Simulation summary

KCuSe in P63/mmc
functional: HSE06 with spin-orbit coupling
difference between the direct and fundamental band gaps (HSE06+SOC): 0.00 eV
HSE06 band gap reduction due to spin-orbit coupling: 0.04 eV